Calculated properties

Within DFT-PBEsol, AuZrGe2 (space group P4/nmm) is found to have a volume of the unit cell of 141.3 Å³ and a number of atoms in the cell of 8.
Within DFT-HSE06, As3BN4 (space group P-43m) is found to have a unit cell volume (Z = 1) of 92.90 Å³.
Within BLYP, Ga3InN3As (space group P3m1) is found to have a cell volume of 139.0 Å³, a number of formula units Z of 1 and a volume per atom of 17.37 Å³.
Within DFT-PBEsol, Zr3AsTe3 (space group P6_3/m) is found to have a unit cell volume of 389.8 Å³, a number of formula units Z of 2 and a volume per atom of 27.84 Å³.